- trigonal SiO$_2$(10-10)/α-SeO$_2$(100): r2SCAN+rVV10 shortest nearest-neighbor distance across the interface 1.64 Å
- P-3m1 Sc2C(10-10) on P2/c GdTaO4(001): r2SCAN+rVV10 shortest nearest-neighbor distance across the interface 2.03 Å, interface dipole potential -0.69 eV
- antifluorite Rh$_2$P(110)/palmierite-type Ba$_3$V$_2$O$_8$(01-12): r2SCAN+rVV10 shortest nearest-neighbor distance across the interface 2.13 Å, interface dipole potential 1.52 eV
- P4mm PbTiO3(210) on Pa-3 PtAs2(100): r2SCAN+rVV10 shortest nearest-neighbor distance across the interface 1.82 Å, interface dipole potential -1.01 eV
- fcc Au(111)/monoclinic ScAl$_3$N$_4$(010) [wurtzite (11-20)]: r2SCAN+rVV10 shortest nearest-neighbor distance across the interface 2.18 Å, interface dipole potential 1.47 eV
- CsCl-type ThTe(110)/hexagonal TlInS$_2$(10-12): r2SCAN+rVV10 shortest nearest-neighbor distance across the interface 2.73 Å, interface dipole potential -1.78 eV
- tetragonal Ni$_2$B(110)/tetragonal TlSe(100): r2SCAN+rVV10 shortest nearest-neighbor distance across the interface 2.30 Å, interface dipole potential -0.34 eV
- D022 NbGa$_3$(001)/tetragonal Ga$_2$AsP(100) [zincblende (110)]: r2SCAN+rVV10 shortest nearest-neighbor distance across the interface 2.57 Å, interface dipole potential -0.30 eV